Task: estimate the DFT-r2SCAN result for B4PBiSb2 [R3m].
Answer: cell volume (hexagonal axes) 409.7 Å³, number of formula units Z 3 and volume per atom 17.07 Å³

Task: estimate the DFT-r2SCAN result for Hf6SnBi [Pm-3].
Answer: unit cell volume 175.4 Å³ and number of formula units Z 1